Calculated properties

Ba2IrO4 (C2, no. 5) by r2SCAN meta-GGA => total magnetic moment 0.00 μB per formula unit
perovskite SrIrO3 (Pnma) by r2SCAN meta-GGA => total magnetic moment 0.99 μB per formula unit
HfZrVSe6 (R3) by rev-vdW-DF2 (remark: another spin order may be lower) => total magnetic moment 1.14 μB per formula unit
MnO4Sc2 (Cmcm, no. 63) by r²SCAN+U => total magnetic moment 0.00 μB per formula unit